In<sub>7</sub>Te<sub>10</sub> (R32), Pb at the Te position (PbTe) (site 4 of 5), 1/20 substitution | r2SCAN | average bond length at the dopant site (3 nearest neighbors) 2.986 Å | relative change in volume per atom -1.431 %